Crystal & Space group & Method & Result \\
\hline
Ca$_{12}$Ti$_{11}$SnB$_{24}$O$_{72}$ & P$\bar{1}$ & r²SCAN & unit cell volume (Z = 1) 1258 Å³ \\
SnPb$_{4}$S$_{3}$Se$_{2}$ & I4/mmm & GGA-PBEsol & unit cell volume (Z = 2) 528.4 Å³ \\
indium monobismuthide (InBi) & P4/nmm & SevenNet-l3i5 (machine-learned potential) & unit cell volume (4 atoms) 125.6 Å³ \\
SnS$_{6}$ & P$\bar{1}$ & r2SCAN+rVV10 & unit cell volume (21 atoms) 546.2 Å³; volume per atom 26.01 Å³ \\
ScSbN & P4mm & r2SCAN+rVV10 & unit cell volume (Z = 26) 1370 Å³ \\
LuOH & R$\bar{3}$m & r²SCAN & unit cell volume (hexagonal axes, Z = 6) 209.9 Å³ \\
Pd4CuIn3 & P4/mmm & PET-MAD-S 1.6 (machine-learned potential) & unit cell volume 131.5 Å³; number of formula units Z 1; volume per atom 16.44 Å³ \\
Dy$_{2}$Ba$_{3}$P$_{4}$S$_{16}$ & Pbcn & HSE & unit cell volume (100 atoms) 2556 Å³; volume per atom 25.56 Å³ \\